{"compound": "Sb4Te3", "space_group": "R-3m", "method": "optB86b-vdW", "density [g/cm³]": 6.43, "energy above competing phases [meV/atom]": 2, "states at Fermi level [per eV per atom]": 0.04}
{"compound": "C13H11CdNO7", "space_group": "P-1", "method": "r2SCAN+rVV10", "mean Bader basin volume (N) [Å³]": 12.0, "mean Bader basin volume (H) [Å³]": 4.0, "mean Bader basin volume (Cd) [Å³]": 14.6, "mean Bader basin volume (C) [Å³]": 9.4, "mean Bader basin volume (O) [Å³]": 16.1}
{"compound": "Ni5B3", "space_group": "P4/ncc", "method": "r2SCAN meta-GGA", "density [g/cm³]": 7.91, "energy above competing phases [meV/atom]": 32, "cohesive energy [eV/atom]": 5.48, "states at Fermi level [per eV per atom]": 0.36}
{"compound": "Li2TeCl6", "space_group": "P-31m", "method": "r2SCAN+D3(BJ)", "lattice constant a [Å]": 6.382, "lattice constant c [Å]": 5.885}
{"compound": "Ni2PtF8", "space_group": "C2/m", "method": "HSE06 hybrid DFT", "calculated band gap [eV]": 4.18}
{"compound": "Sr4MnSnO8", "space_group": "P4/mmm", "method": "v2-sregTM", "remark": "not the ground state", "density of states within about 0.4 eV of the Fermi level [states/eV per atom]": 0.307, "spin polarisation near the Fermi level [%]": 30.04, "largest spin moment on one atom [μB]": 2.650}
{"compound": "Pt2CdCu", "space_group": "P4mm", "method": "r2SCAN+rVV10", "volume [Å³ per atom]": 15.2}
{"compound": "La4Te2SeS", "space_group": "P2/m", "method": "r2SCAN+rVV10", "remark": "metallic, and in good metals electrons carry most of the heat", "bulk over shear modulus": 2.07, "longitudinal sound speed [km/s]": 4.21, "transverse sound speed [km/s]": 2.28, "mean sound speed [km/s]": 2.55, "Debye temperature [K]": 244, "minimum lattice thermal conductivity [W/(m K)]": 0.50}
{"compound": "Pd4InSn2Sb", "space_group": "I4/mmm", "method": "HSE06 hybrid DFT", "energy of formation [eV per atom]": -0.36}
{"compound": "SrV4O10", "space_group": "Cm", "method": "r2SCAN+U", "effective density of valence states at 300 K [per cm³]": 4.8e+20, "distance to the next valence band of its spin [eV]": 0.24, "distance to the valence top of the other spin [eV]": 2.11}
{"compound": "KInGe2O6", "space_group": "C2/c", "method": "r2SCAN meta-GGA", "highest polar longitudinal frequency [cm-1]": 903}
{"compound": "Y3CuAl3Sn2", "space_group": "P-62m", "method": "r2SCAN meta-GGA", "absorption of a small sphere in water (400 to 700 nm) [μm²/μm³]": 13, "absorption of a small sphere in water (700 to 1350 nm) [μm²/μm³]": 3.8}